Calculated properties

compound  symmetry  system  theory  result
PF3  Ama2  at 0.5 GPa  rVV10  minimum optical phonon frequency ω_min at the Γ point (imaginary modes negative) 54.18 cm-1
LiInNpCl6  P-31c  -  r2SCAN+rVV10  size of the spin moment per neptunium atom with spin-orbit interaction included 2.73 μB; total spin magnetic moment with spin-orbit coupling 2.87 μB per formula unit